First-principles data

orthorhombic LaYO3 (space group Pnma), La 3d core level, reference: fcc lanthanum, in space group 225 by DFT (r2SCAN) => initial-state CLS -3.43 eV